Calculated properties

Hf2PbC (No. 194)
functional: r2SCAN
lowest principal value of ρ_e-ph at 300 K from the r2SCAN functional: 12.30 μΩ-cm